Calculated properties

Crystal & Symmetry & System & Theory & Remark & Result & lab value \\
\hline
Cu$_{3}$NbTe$_{2}$Se$_{2}$ & Cmm2, no. 35 & - & r2SCAN+rVV10 & - & crystal density 6.05 g/cm³; ΔE vs. competing phases 2 meV per atom; cohesive energy (E$_{coh}$) 4.15 eV/atom & - \\
amorphous Si62Mg38 oxynitride with 55% N & - & - & r2SCAN+rVV10 & a learned potential made the glass & volumetric mass density 2.91 g/cm³ & - \\
Sn(SeO4)2 & C2/c & - & r2SCAN+rVV10 & - & crystal density 4.29 g/cm³; ΔE vs. competing phases 133 meV per atom; cohesive energy (E$_{coh}$) 3.73 eV/atom & - \\
barium aluminum zirconium oxide BaAl$_{2}$ZrO$_{6}$ & P$\bar{3}$m1, no. 164 & - & DFT (r2SCAN) & - & crystal density 4.914 g/cm³; ⟨d$_{NN}$⟩ 1.938 Å; cell length a 3.538 Å; c-axis length 11.80 Å; Ba-site bond length averaged over the 6 nearest neighbours 2.593 Å & - \\
intermetallic Ta$_{2}$ZnGa$_{2}$Al$_{3}$ & P$\bar{4}$m2, no. 115 & - & DFT (r2SCAN) & - & crystal density 8.72 g/cm³; ΔE vs. competing phases 58 meV per atom; cohesive energy (E$_{coh}$) 4.47 eV/atom; density of states at the Fermi level 0.23 per eV per atom & - \\
Sc4AsN3 & Pm-3m & - & DFT (r2SCAN) & - & crystal density 4.429 g/cm³; ⟨d$_{NN}$⟩ 2.405 Å; cell length a 4.810 Å; mean separation ⟨d⟩ between nitrogen and its 6 closest neighbors 2.405 Å; mean separation ⟨d⟩ between arsenic and its 6 closest neighbors 2.405 Å & - \\
titanium molybdenum silicide TiMo$_{2}$Si$_{6}$ & C222, no. 21 & - & DFT (r2SCAN) & - & crystal density 5.58 g/cm³; ΔE vs. competing phases 26 meV per atom; cohesive energy (E$_{coh}$) 5.35 eV/atom; density of states at the Fermi level 0.33 per eV per atom & - \\
intermetallic Ta$_{24}$W$_{7}$Mo & Fm$\bar{3}$m, no. 225 & - & DFT (r2SCAN) & - & crystal density 17.11 g/cm³; ΔE vs. competing phases 28 meV per atom; cohesive energy (E$_{coh}$) 7.93 eV/atom; density of states at the Fermi level 1.02 per eV per atom & - \\
amorphous Si$_{29}$As$_{39}$Te$_{32}$ & - & - & r2SCAN+rVV10 & a learned potential made the glass & mass per unit volume 4.394 g/cm³; E 27.755 GPa; average atomic coordination 2.993; mean bond distance 2.490 Å; formation energy per atom 0.051 eV/atom & - \\
GeIrF$_{8}$ & P3$_{1}$21, no. 152 & - & r2SCAN+rVV10 & - & crystal density 5.83 g/cm³; ΔE vs. competing phases 7 meV per atom; cohesive energy (E$_{coh}$) 3.95 eV/atom & - \\
amorphous 34.5SiO$_{2}$·14.9Ta$_{2}$O$_{5}$·28.7HfO$_{2}$·21.8TiO$_{2}$ & - & - & r2SCAN+rVV10 & a learned potential made the glass & mass per unit volume 5.747 g/cm³; E 85.619 GPa; average number of nearest neighbors per cation 5.165; mean bond distance 1.907 Å; formation energy per atom -3.197 eV/atom & - \\
Ir2B & Pmmn & no spin & r2SCAN+rVV10 & - & crystal density 18.47 g/cm³; cohesive energy (E$_{coh}$) 7.26 eV/atom; density of states at the Fermi level 0.644 per eV per atom & - \\
amorphous Sb$_{20}$Te$_{66}$Se$_{14}$ & - & - & r2SCAN+rVV10 & a learned potential made the glass & volumetric mass density 5.71 g/cm³ & - \\
intermetallic PuRu & Pm$\bar{3}$m, no. 221 & uniaxial strain ε = +0.8% along [110] & DFT (PBEsol) & doubtful & crystal density 15.63 g/cm³; ⟨d$_{NN}$⟩ 2.869 Å; shortest Pu nearest-neighbour distance 2.869 Å; largest Pu–ligand distance in the first coordination shell 2.886 Å; average Poisson strain -0.377 % & unstrained PuRu (CsCl type, Pm-3m): density = 14.87 g/cm³ (from X-ray cell) \\
zirconium nitride & P6$_{3}$/mmc, no. 194 & non-spin-polarized & DFT (r2SCAN) & - & crystal density 7.23 g/cm³; cohesive energy (E$_{coh}$) 7.19 eV/atom; density of states at the Fermi level 0.10 per eV per atom & ZrN (cubic, Fm-3m): cohesive energy = 7.51 eV per atom (atomization energy from thermochemical data at 298 K); ZrN (rocksalt, Fm-3m): density = 7.3 g/cm³ (X-ray density) \\
amorphous 39.6SnO$_{2}$·28.6ZrO$_{2}$·22MgO·9.9Ga$_{2}$O$_{3}$ & - & - & r2SCAN+rVV10 & a learned potential made the glass & mass per unit volume 5.444 g/cm³; E 121.921 GPa; average number of nearest neighbors per cation 5.555; mean bond distance 2.051 Å; formation energy per atom -2.500 eV/atom & - \\
Ga$_{3}$PAs$_{2}$ & C2/c, no. 15 & - & DFT (PBEsol) & - & crystal density 6.028 g/cm³; ⟨d$_{NN}$⟩ 2.572 Å; cell length a 6.473 Å; lattice constant b 11.07 Å; c-axis length 6.356 Å; conventional-cell β 109.4 ° & - \\
elpasolite Cs$_{2}$KYbF$_{6}$ & - & - & DFT (r2SCAN) & - & crystal density 4.77 g/cm³ & - \\
CaGe(BO$_{3}$)$_{2}$ & R$\bar{3}$, no. 148 & - & DFT (r2SCAN) & - & crystal density 3.82 g/cm³; ΔE vs. competing phases 6 meV per atom; cohesive energy (E$_{coh}$) 6.14 eV/atom & - \\
copper nickel oxide Cu$_{3}$NiO$_{6}$ & Cmmm, no. 65 & - & r2SCAN+U & - & crystal density 5.87 g/cm³ & - \\
intermetallic Ru$_{3}$Au$_{5}$ & P3m1, no. 156 & - & DFT (r2SCAN) & - & crystal density 16.66 g/cm³; ΔE vs. competing phases 106 meV per atom; cohesive energy (E$_{coh}$) 4.39 eV/atom; density of states at the Fermi level 0.44 per eV per atom & - \\
La$_{11}$In$_{8}$Ga$_{12}$HfO$_{48}$ & F222, no. 22 & - & r2SCANh & - & crystal density 6.56 g/cm³; ΔE vs. competing phases 34 meV per atom & - \\
NaGaOSe & Pmc2$_{1}$, no. 26 & - & DFT (r2SCAN) & elastically unstable & crystal density 3.90 g/cm³ & - \\
intermetallic Ni$_{2}$RuAl$_{3}$ & P4/mmm, no. 123 & - & DFT (r2SCAN) & - & crystal density 6.74 g/cm³; cohesive energy (E$_{coh}$) 5.10 eV/atom; density of states at the Fermi level 0.329 per eV per atom & - \\